{"formula": "β-indium(II) selenide", "case": "2D sheet, number of layers: 3", "xc": "MACE-MPA-0+D3(BJ) (machine-learned potential)", "energy of cleavage [J m-2]": 0.29}
{"formula": "Bi2Te2Se", "sg": "R-3m, No. 166", "case": "2D sheet, number of layers: 3", "xc": "PBE+D3(BJ)", "energy of cleavage [J m-2]": 0.44}
{"formula": "TaAsCl", "sg": "R3m, No. 160", "case": "2D sheet, number of layers: 3", "xc": "PBE+D3(BJ)", "energy of cleavage [J m-2]": 0.55}
{"formula": "ordered GaTe0.5Se0.5", "sg": "P3m1, No. 156", "case": "2D sheet, number of layers: 2", "xc": "PBE+D3(BJ)", "energy of cleavage [J m-2]": 0.34}
{"formula": "PbBr2 (plumbous bromide)", "sg": "Pnma, No. 62", "case": "2D sheet, layer number N = 1", "xc": "LDA", "energy of cleavage [J m-2]": 0.12}
{"formula": "In6TeSSe4", "sg": "Cm, No. 8", "case": "2D sheet, layer number N = 1", "xc": "PBE+D3(BJ)", "energy of cleavage [J m-2]": 0.53}
{"formula": "AlCl3 (aluminium trichloride)", "sg": "C2/m, No. 12", "case": "2D sheet, number of layers: 3", "xc": "PET-OMAD-S+D3(BJ) (machine-learned potential)", "energy of cleavage [J m-2]": 0.26}
{"formula": "1T-PtSSe", "case": "2D sheet, number of layers: 2", "xc": "PBE+D3(BJ)", "energy of cleavage [J m-2]": 0.71}
{"formula": "BiSbTe3", "sg": "R3m, No. 160", "case": "2D sheet, number of layers: 2", "xc": "PBE+D3", "energy of cleavage [J m-2]": 0.37}
{"formula": "BN (boron nitride)", "sg": "P-6m2, No. 187", "case": "2D sheet, number of layers: 4", "xc": "LDA", "energy of cleavage [J m-2]": 0.16}
{"formula": "PbC2O4 (lead(II) oxalate)", "sg": "P-1, No. 2", "case": "2D sheet, number of layers: 2", "xc": "rev-vdW-DF2", "energy of cleavage [J m-2]": 0.56}
{"formula": "In4TeSeS2", "sg": "Cm, No. 8", "case": "2D sheet, layer number N = 1", "xc": "r2SCAN+D3(BJ)", "energy of cleavage [J m-2]": 0.23}
{"formula": "ordered In0.5Ga0.5Se", "sg": "P3m1, No. 156", "case": "2D sheet, layer number N = 1", "xc": "PBE+D3(BJ)", "energy of cleavage [J m-2]": 0.30}
{"formula": "indium gallium selenide In2GaSe3", "sg": "Cm, No. 8", "case": "2D sheet, number of layers: 2", "xc": "PBE+D3(BJ)", "energy of cleavage [J m-2]": 0.31}
{"formula": "1T-Sc2CCl2", "case": "2D sheet, layer number N = 1", "xc": "r2SCAN+rVV10", "energy of cleavage [J m-2]": 0.24}
{"formula": "tin zinc oxide Sn3ZnO4", "sg": "Pmm2, No. 25", "case": "2D sheet, number of layers: 2", "xc": "MACE-MPA-0+D3(BJ) (machine-learned potential)", "energy of cleavage [J m-2]": 0.48}
{"formula": "WMoS3Se", "sg": "Cm, No. 8", "case": "2D sheet, layer number N = 1", "xc": "r2SCAN+D3(BJ)", "energy of cleavage [J m-2]": 0.45}
{"formula": "SnO (tin(II) oxide)", "sg": "Pmn21, No. 31", "case": "2D sheet, layer number N = 1", "xc": "optB88-vdW", "energy of cleavage [J m-2]": 0.40}
{"formula": "C2As2Te", "sg": "P-3m1, No. 164", "case": "2D sheet, layer number N = 1", "xc": "PBE+D3(BJ)", "energy of cleavage [J m-2]": 0.73}
{"formula": "PtS2", "sg": "P-3m1", "case": "sheet, 1 layer", "xc": "GGA-PBE", "remark": "doubtful: it includes the strain energy of another functional's geometry", "energy of cleavage [J m-2]": -0.19}
{"formula": "InGaSeTe", "sg": "R3m, No. 160", "case": "2D sheet, number of layers: 4", "xc": "PBE+D3(BJ)", "energy of cleavage [J m-2]": 0.34}
{"formula": "3R-moly disulfide", "sg": "R3m, No. 160", "case": "2D sheet, number of layers: 3", "xc": "PBE+D3(BJ)", "energy of cleavage [J m-2]": 0.55}
{"formula": "AgCrP2Se6", "sg": "C2, No. 5", "case": "2D sheet, layer number N = 1", "xc": "rev-vdW-DF2", "energy of cleavage [J m-2]": 0.28}
{"formula": "GeTiO3", "sg": "R-3, No. 148", "case": "2D sheet, layer number N = 1", "xc": "rev-vdW-DF2", "energy of cleavage [J m-2]": 0.19}
{"formula": "2H-WS2", "sg": "P63/mmc", "case": "sheet, 3 layers", "xc": "LDA", "energy of cleavage [J m-2]": 0.20}
{"formula": "ordered In0.5Ga0.5S", "sg": "R3m, No. 160", "case": "2D sheet, layer number N = 1", "xc": "SevenNet-l3i5+D3(BJ) (machine-learned potential)", "energy of cleavage [J m-2]": 0.27}
{"formula": "SnPtS2Se2", "sg": "C2/m, No. 12", "case": "2D sheet, number of layers: 2", "xc": "PBE+D3(BJ)", "energy of cleavage [J m-2]": 0.37}
{"formula": "1T-platinum(IV) selenide", "sg": "P-3m1, No. 164", "case": "2D sheet, number of layers: 2", "xc": "optB88-vdW", "energy of cleavage [J m-2]": 0.45}
{"formula": "NiSe (nickel monoselenide)", "sg": "P4/nmm, No. 129", "case": "2D sheet, layer number N = 1", "xc": "PBE+D3(BJ)", "remark": "doubtful", "energy of cleavage [J m-2]": 0.79}
{"formula": "GeSb2Te4 (GST-124)", "sg": "R3m, No. 160", "case": "2D sheet, number of layers: 2", "xc": "rev-vdW-DF2", "energy of cleavage [J m-2]": 0.44}
{"formula": "3R-molybdenum(IV) selenide", "case": "2D sheet, layer number N = 1", "xc": "MACE-MPA-0+D3(BJ) (machine-learned potential)", "energy of cleavage [J m-2]": 0.49}
{"formula": "hafnium zirconium titanium sulfide HfZr2TiS8", "sg": "Amm2, No. 38", "case": "2D sheet, number of layers: 2", "xc": "PBE+D3(BJ)", "energy of cleavage [J m-2]": 0.39}